First-principles data

compound & space group & theory & remark & result \\
\hline
Hf2Pd2AlBi & I-42d, tetragonal & r2SCAN + SOC & The undoped crystal's own electrons and holes change the coefficient by 10 μV/K or more up to 10¹⁹ per cm³ at 600 K and up to 10²⁰ at 900 K, and the second set's often at heavier doping and lower temperature too. Those values, of which some even have their sign reversed, hang on the gap, and on giving electrons and holes the same relaxation time. HSE06 gives these bands a gap of 0.56 eV & intrinsic a-axis thermopower at 300 K -269 μV K⁻¹; intrinsic a-axis thermopower at 600 K -135 μV K⁻¹; intrinsic a-axis thermopower at 900 K -112 μV K⁻¹; intrinsic Seebeck coefficient along the c axis at 300 K 171 μV K⁻¹; intrinsic Seebeck coefficient along the c axis at 600 K -10 μV K⁻¹; intrinsic Seebeck coefficient along the c axis at 900 K -45 μV K⁻¹ \\
Ag3AsO4 & R3c, rhombohedral & HSE06 + SOC & - & intrinsic a-axis thermopower at 900 K -653 μV K⁻¹; intrinsic Seebeck coefficient along the c axis at 900 K -676 μV K⁻¹ \\
ordered AgGa0.5Al0.5Te2 & I-4, tetragonal & r2SCAN + SOC & - & Seebeck coefficient S of the undoped material at 600 K -490 μV K⁻¹; Seebeck coefficient S of the undoped material at 900 K -269 μV K⁻¹ \\
Ag2HgSiS4 & I-42m, tetragonal & HSE06 + SOC & - & Seebeck coefficient S of the undoped material at 900 K -595 μV K⁻¹ \\
AgAsO3 & C2/m, monoclinic & r2SCAN + SOC & The undoped crystal's own electrons and holes change the coefficient by 10 μV/K or more up to 10¹⁹ per cm³ at 900 K, and the second set's often at heavier doping and lower temperature too. Those values, of which some even have their sign reversed, hang on the gap, and on giving electrons and holes the same relaxation time. r2SCAN usually makes a gap too narrow. HSE06 gives these bands a gap of 1.97 eV & Seebeck coefficient S of the undoped material at 600 K -442 μV K⁻¹; Seebeck coefficient S of the undoped material at 900 K -326 μV K⁻¹ \\
K2Cu2ThS4 & C2/m & r2SCAN + SOC & The undoped crystal's own electrons and holes change the coefficient by 10 μV/K or more up to 10¹⁸ per cm³ at 900 K, and the second set's often at heavier doping and lower temperature too. Those values hang on the gap, and on giving electrons and holes the same relaxation time. r2SCAN usually makes a gap too narrow. HSE06 gives these bands a gap of 1.95 eV & Seebeck coefficient S of the undoped material at 600 K -182 μV K⁻¹; Seebeck coefficient S of the undoped material at 900 K -148 μV K⁻¹ \\
vacancy-ordered double perovskite Rb2SnBr6 & - & r2SCAN + SOC & - & Seebeck coefficient S of the undoped material at 900 K -565 μV K⁻¹ \\
TiRuGe & Ima2, orthorhombic & r2SCAN + SOC & The undoped crystal's own electrons and holes change the coefficient by 10 μV/K or more up to 10²¹ per cm³ at 300 K, up to 10²¹ at 600 K and up to 10²¹ at 900 K, and the second set's often at heavier doping and lower temperature too. Those values, of which some even have their sign reversed, hang on the overlap, and on giving electrons and holes the same relaxation time. HSE06 gives these bands no gap & Seebeck coefficient S of the undoped material at 300 K 1 μV K⁻¹; Seebeck coefficient S of the undoped material at 600 K -3 μV K⁻¹; Seebeck coefficient S of the undoped material at 900 K -9 μV K⁻¹ \\
AgScCr2O8 & I-4m2, tetragonal & HSE06 + SOC & - & intrinsic a-axis thermopower at 900 K -615 μV K⁻¹; intrinsic Seebeck coefficient along the c axis at 900 K -585 μV K⁻¹ \\
BaCaMgSb2 & Cmc21 & HSE06 + SOC & - & Seebeck coefficient S of the undoped material at 900 K -73 μV K⁻¹ \\
Ag2Ga2GeO6 & C2/m & r2SCAN + SOC & - & undoped Seebeck coefficient along the best-conducting direction at 900 K -713 μV K⁻¹; intrinsic S at T = 900 K along the principal axis with the second-largest σ -446 μV K⁻¹; intrinsic thermopower along the third most conductive direction at 900 K -414 μV K⁻¹ \\
Ag2HgGeSe2S2 & Fmm2 & r2SCAN + SOC & The undoped crystal's own electrons and holes change the coefficient by 10 μV/K or more up to 10¹⁸ per cm³ at 300 K, up to 10¹⁹ at 600 K and up to 10²⁰ at 900 K, and the second set's often at heavier doping and lower temperature too. Those values, of which some even have their sign reversed, hang on the gap, and on giving electrons and holes the same relaxation time. r2SCAN usually makes a gap too narrow. HSE06 gives these bands a gap of 0.82 eV & Seebeck coefficient S of the undoped material at 300 K -270 μV K⁻¹; Seebeck coefficient S of the undoped material at 600 K -129 μV K⁻¹; Seebeck coefficient S of the undoped material at 900 K -94 μV K⁻¹ \\
K3AuGe4 & Pmmn, orthorhombic & HSE06 + SOC & - & intrinsic a-axis thermopower at 600 K -613 μV K⁻¹; intrinsic a-axis thermopower at 900 K -421 μV K⁻¹; undoped b-axis Seebeck coefficient at 600 K -1063 μV K⁻¹; undoped b-axis Seebeck coefficient at 900 K -750 μV K⁻¹; intrinsic Seebeck coefficient along the c axis at 600 K 401 μV K⁻¹; intrinsic Seebeck coefficient along the c axis at 900 K 303 μV K⁻¹ \\
KPt2Se3 & R-3m, rhombohedral & HSE06 + SOC & - & Seebeck coefficient S of the undoped material at 900 K -533 μV K⁻¹ \\
ordered Sn0.2Ge0.8Te0.8Se0.2 & R3m, rhombohedral & HSE06 + SOC & - & intrinsic a-axis thermopower at 300 K 241 μV K⁻¹; intrinsic a-axis thermopower at 600 K 99 μV K⁻¹; intrinsic a-axis thermopower at 900 K 48 μV K⁻¹ \\
HfPdSi & Pnma, orthorhombic & HSE06 + SOC & - & Seebeck coefficient S of the undoped material at 300 K 2 μV K⁻¹; Seebeck coefficient S of the undoped material at 600 K -1 μV K⁻¹; Seebeck coefficient S of the undoped material at 900 K -7 μV K⁻¹ \\
BiInS2 & C2/m, monoclinic & HSE06 + SOC & - & undoped Seebeck coefficient along the best-conducting direction at 300 K 36 μV K⁻¹; undoped Seebeck coefficient along the best-conducting direction at 600 K 68 μV K⁻¹; undoped Seebeck coefficient along the best-conducting direction at 900 K 80 μV K⁻¹; intrinsic S at T = 300 K along the principal axis with the second-largest σ -31 μV K⁻¹; intrinsic S at T = 600 K along the principal axis with the second-largest σ -59 μV K⁻¹; intrinsic S at T = 900 K along the principal axis with the second-largest σ -84 μV K⁻¹ \\
SrCuNb2O6F & I-4m2, tetragonal & HSE06 + SOC & - & Seebeck coefficient S of the undoped material at 900 K -719 μV K⁻¹ \\
tetragonal BaCu2S2 & - & r2SCAN + SOC & The undoped crystal's own electrons and holes change the coefficient by 10 μV/K or more up to 10¹⁸ per cm³ at 600 K and up to 10¹⁹ at 900 K, and the second set's often at heavier doping and lower temperature too. Those values, of which some even have their sign reversed, hang on the gap, and on giving electrons and holes the same relaxation time. r2SCAN usually makes a gap too narrow. HSE06 gives these bands a gap of 1.45 eV & Seebeck coefficient S of the undoped material at 600 K -436 μV K⁻¹; Seebeck coefficient S of the undoped material at 900 K -292 μV K⁻¹ \\
Ba2GeTe2S2 & P2_1/m, monoclinic & r2SCAN + SOC & The undoped crystal's own electrons and holes change the coefficient by 10 μV/K or more up to 10¹⁸ per cm³ at 900 K, and the second set's often at heavier doping and lower temperature too. Those values hang on the gap, and on giving electrons and holes the same relaxation time. r2SCAN usually makes a gap too narrow. HSE06 gives these bands a gap of 1.49 eV & undoped Seebeck coefficient along the best-conducting direction at 600 K -728 μV K⁻¹; undoped Seebeck coefficient along the best-conducting direction at 900 K -580 μV K⁻¹; intrinsic S at T = 600 K along the principal axis with the second-largest σ 592 μV K⁻¹; intrinsic S at T = 900 K along the principal axis with the second-largest σ 414 μV K⁻¹; intrinsic thermopower along the third most conductive direction at 600 K 206 μV K⁻¹; intrinsic thermopower along the third most conductive direction at 900 K 118 μV K⁻¹ \\
LuIrSi & Pnma, orthorhombic & r2SCAN + SOC & The undoped crystal's own electrons and holes change the coefficient by 10 μV/K or more up to 10²¹ per cm³ at 300 K, up to 10²¹ at 600 K and up to 10²¹ at 900 K, and the second set's often at heavier doping and lower temperature too. Those values, of which some even have their sign reversed, hang on the overlap, and on giving electrons and holes the same relaxation time. HSE06 gives these bands no gap & intrinsic a-axis thermopower at 300 K -26 μV K⁻¹; intrinsic a-axis thermopower at 600 K -44 μV K⁻¹; intrinsic a-axis thermopower at 900 K -55 μV K⁻¹; undoped b-axis Seebeck coefficient at 300 K -11 μV K⁻¹; undoped b-axis Seebeck coefficient at 600 K -17 μV K⁻¹; undoped b-axis Seebeck coefficient at 900 K -19 μV K⁻¹ \\
2H ε-GaSe & - & r2SCAN + SOC & - & intrinsic a-axis thermopower at 900 K -662 μV K⁻¹; intrinsic Seebeck coefficient along the c axis at 900 K 458 μV K⁻¹ \\
ordered Cd0.75Zn0.25O & P-43m, cubic & HSE06 + SOC & - & Seebeck coefficient S of the undoped material at 900 K -506 μV K⁻¹ \\
La3RhO6 & R-3 & r2SCAN + SOC & The undoped crystal's own electrons and holes change the coefficient by 10 μV/K or more up to 10¹⁸ per cm³ at 900 K, and the second set's often at heavier doping and lower temperature too. Those values hang on the gap, and on giving electrons and holes the same relaxation time. r2SCAN usually makes a gap too narrow. HSE06 gives these bands a gap of 3.23 eV; The holes are so heavy that they may hop rather than move in bands, which the calculation assumes & Seebeck coefficient S of the undoped material at 900 K -617 μV K⁻¹ \\